Calculated properties

Ba2CN2Cl2 (No. 12) by r²SCAN -> mean distance from Cl to its 14 nearest neighbours 3.604 Å